Calculated properties

interface of In0.0625Ga0.9375As0.5625Sb0.4375 with Al0.4375Ga0.5625As0.25Sb0.75, coherently strained to (001)-oriented InP
functional: HSE06 + SOC
electron barrier from the first layer into the second: 0.582 eV
hole barrier from the first layer into the second: -0.076 eV
calculated first layer's gap: 0.648 eV
calculated second layer's gap: 1.155 eV

Ga2AgCuSe4 (Fmm2)
functional: DFT-r2SCAN
volume: 23 Å³ per atom